Computed values

Calculations on Na2LaBiTe4 (P2/m) with OFR2 yield a volume of the conventional unit cell of 261.3 Å³ and a number of atoms in the cell of 8.

Calculations on Sc2SeS (No. 160) with GGA-PBEsol yield a volume of the conventional unit cell (hexagonal axes) of 219.8 Å³ and a number of formula units Z of 3.

Calculations on Ce2MgNi2 (No. 127) with r2SCAN+rVV10 yield a volume of the conventional unit cell of 200.4 Å³ and a number of atoms in the cell of 10.

With r²SCAN, we obtain for BiPo (P-3m1) a volume of the conventional unit cell (Z = 6) of 451.2 Å³.

With GGA-PBE, we obtain for BaMgSn (No. 129) a volume of the conventional unit cell (Z = 2) of 201.2 Å³.

With r²SCAN, we obtain for WMoTaC3 (No. 174) a volume of the conventional unit cell of 64.38 Å³ and a number of atoms in the cell of 6.

With r²SCAN, we obtain for SnO2 (No. 70) a volume of the conventional unit cell of 1102 Å³, a number of atoms in the cell of 48 and a volume per atom of 22.96 Å³.

With r2SCAN0, we obtain for claudetite (As2O3) a volume of the conventional unit cell (20 atoms) of 324.4 Å³.

With HSE, we obtain for KBrF2 (No. 166) a volume of the conventional unit cell (hexagonal axes, 12 atoms) of 296.3 Å³ and a volume per atom of 24.69 Å³.

Calculations on B2 IrAl with PET-OMat-S (machine-learned potential) yield a volume of the conventional unit cell of 27.39 Å³ and a number of atoms in the cell of 2.

Calculations on GeSiO4 (Cmmm) with rigid-ion Morse (force field) yield a volume of the conventional unit cell of 106.4 Å³ and a number of atoms in the cell of 12.

Calculations on Na3HCl2 (No. 164) with r²SCAN yield a volume of the conventional unit cell (Z = 1) of 118.3 Å³.

With LDA, we obtain for Sr2AlNbO6 (No. 225) a volume of the conventional unit cell of 456.4 Å³ and a number of atoms in the cell of 40.

Calculations on KBiZr2O6 (No. 12) with r2SCAN+D3(BJ) yield a volume of the conventional unit cell of 361.8 Å³ and a number of atoms in the cell of 20.

Calculations on CsSbTe2 (R3m) with r2SCAN+rVV10 yield a volume of the conventional unit cell (hexagonal axes, Z = 3) of 466.3 Å³.

Calculations on MgZrCu (No. 107) with r²SCAN yield a volume of the conventional unit cell of 111.1 Å³ and a number of atoms in the cell of 6.

With PET-MAD-S 1.6 (machine-learned potential), we obtain for Si2GeC (No. 8) a volume of the conventional unit cell (16 atoms) of 240.2 Å³.

With GGA-PBEsol, we obtain for Cs3TaO4 (No. 44) a volume of the conventional unit cell of 411.1 Å³ and a number of atoms in the cell of 16.

Calculations on Li2PdH6 (No. 225) with r²SCAN yield a volume of the conventional unit cell of 297.4 Å³ and a number of atoms in the cell of 36.

Calculations on SrZnGa (No. 194) with r²SCAN yield a volume of the conventional unit cell (Z = 2) of 149.8 Å³ and a volume per atom of 24.96 Å³.

With B3PW91, we obtain for CsKNH5 (No. 8) a volume of the conventional unit cell of 305.4 Å³ and a number of formula units Z of 2.

With r2SCAN+rVV10, we obtain for SbPO4 (No. 11) a volume of the conventional unit cell of 161.4 Å³ and a number of atoms in the cell of 12.

Calculations on C5H5ClIN (No. 11) with r2SCAN+D3(BJ) yield a volume of the conventional unit cell (26 atoms) of 363.4 Å³ and a volume per atom of 13.98 Å³.

With r2SCAN+rVV10, we obtain for Rb2Zn3(SeO3)4 (P21/c) a volume of the conventional unit cell of 1418 Å³, a number of atoms in the cell of 84 and a volume per atom of 16.88 Å³.